crystal	symmetry	functional	B$_{0}$ [GPa]
intermetallic Ba$_{8}$IrPd$_{3}$	C222	r2SCAN	15
CaZrP2	R-3m	r2SCAN	86